{"compound": "4H-SiC", "system": "Ga–vacancy defect pair (Ga_Si–V_Si)", "method": "r2SCAN", "remark": "Ga_Si–v_Si(0) can rearrange into a lower defect; Ga_Si–v_Si(-1) can rearrange into a lower defect; Ga_Si–v_Si can rearrange into a lower defect", "ε(0/-) − E_v [eV]": 0.43}
{"compound": "Mg2GeSiN4", "space_group": "Pmn21", "system": "Si vacancy", "method": "HSE06", "remark": "further charges may be stable", "ε(+/0) − E_v [eV]": 1.83, "E_c − ε(+/0) [eV]": 2.14, "ε(0/-) − E_v [eV]": 2.41, "E_c − ε(0/-) [eV]": 1.56, "ε(-/3-) − E_v [eV]": 3.14, "E_c − ε(-/3-) [eV]": 0.83}
{"compound": "CuPt-ordered GaAs0.5P0.5", "system": "As vacancy", "method": "HSE06", "remark": "further charges may be stable", "ε(2-/3-) − E_v [eV]": 1.74, "E_c − ε(2-/3-) [eV]": 0.12}
{"compound": "C-type Y2O3", "system": "Zr–Zr defect pair (Zr_Y–Zr_Y)", "method": "r2SCAN", "ε(2+/0) − E_v [eV]": 4.07, "ε(0/-) − E_v [eV]": 4.63, "ε(-/2-) − E_v [eV]": 4.82}